At the MACE-MPA-0 (machine-learned potential) level, MgCdZn₂O₄ in I4/mmm shows a cell volume of 355.0 Å³ and a number of formula units Z of 4.
According to PET-OMat-S (machine-learned potential), PdCrO2 in R-3m (remark: not the ground state) has a cell volume V (hexagonal axes) of 142.3 Å³, a number of formula units Z of 3 and a volume per atom of 11.86 Å³.
At the DFT (r2SCAN) level, SrNbO₃ in Cmcm shows a unit cell volume (Z = 16) of 1060 Å³ and a volume per atom of 13.25 Å³.
At the HSE03 level, CsCu₃SSe in P3m1 shows a unit cell volume of 180.9 Å³ and a number of formula units Z of 1.
According to r2SCAN+U, V6O7F5 in P1 has a conventional cell volume of 193.5 Å³ and a number of atoms in the cell of 18.
According to DFT (r2SCAN), Ti₂Fe₃Co₂ in Cm (remark: doubtful) has a cell volume V (14 atoms) of 177.5 Å³.
At the r2SCAN+U level, Ti2V(PO4)3 in R-3c shows a unit cell volume (hexagonal axes) of 1331 Å³ and a number of formula units Z of 6.
At the DFT (r2SCAN) level, Ce₂MnFe₃ in R3̄m shows a volume of the unit cell (hexagonal axes) of 303.7 Å³ and a number of atoms in the cell of 18.
At the DFT (r2SCAN) level, KCoCrSe₃ in P2₁/m shows a cell volume V (Z = 2) of 289.8 Å³.
At the DFT-PBEsol level, SrTaZn₄Sb₄ in P2/m shows a unit cell volume of 223.3 Å³ and a number of formula units Z of 1.
At the PET-MAD-S 1.6+D3(BJ) (machine-learned potential) level, AgInTeSe in I212121 shows a cell volume V (16 atoms) of 484.3 Å³ and a volume per atom of 30.27 Å³.
At the PET-OMAD-S (machine-learned potential) level, A7 Sb shows a conventional cell volume (hexagonal axes) of 178.6 Å³ and a number of atoms in the cell of 6.
According to MACE-MPA-0 (machine-learned potential), CoFe₂Ni in P4/mmm has a unit cell volume (4 atoms) of 45.94 Å³ and a volume per atom of 11.49 Å³.
At the DFT (r2SCAN) level, HfZr₂Ni₃PdAs₄ in Pm shows a conventional cell volume (11 atoms) of 182.9 Å³.
According to DFT (r2SCAN), In3Ga2B2Bi7 in R3m has a cell volume (hexagonal axes, Z = 3) of 1325 Å³.
According to DFT-PBE, BaPtAl4Si2 in P4/mmm has a unit cell volume (8 atoms) of 155.8 Å³.